DFT results

Within r2SCAN shifted to the HSE06 gap, lead titanium fluoride (Pb$_2$TiF$_8$) [C2/m] is found to have an onset of direct absorption at 1 per μm of 4.66 eV, a calculated onset above band gap of 0.01 eV, an onset of direct absorption at 10 per μm of 4.88 eV, a direct absorption at 589 nm of 0.00 per μm and an efficiency of an ideal solar cell 0.5 μm thick by direct absorption of 0.0 %.
lanthanum rhodium germanide (La$_3$Rh$_2$Ge$_4$) [C2/m] was studied in r²SCAN, where its absorption of a small sphere in water (400 to 700 nm) equals 16 μm²/μm³ and its absorption of a small sphere in water (700 to 1350 nm) equals 6.3 μm²/μm³.
intermetallic Ti$_5$FeCo$_4$ [P4/mmm] was studied in r²SCAN, where its states at the Fermi level per eV per atom of its element (Ti 3d) equals 0.65, its states at the Fermi level per eV per atom of its element (Fe 3d) equals 0.33 and its states at the Fermi level per eV per atom of its element (Co 3d) equals 0.19.
Within r²SCAN, intermetallic Ca$_2$CuIn$_3$ [Cm] is found to have a reflectance (450 nm) of 56 %, a reflectance (550 nm) of 62 %, a reflectance (633 nm) of 61 % and a reflectance (650 nm) of 61 %.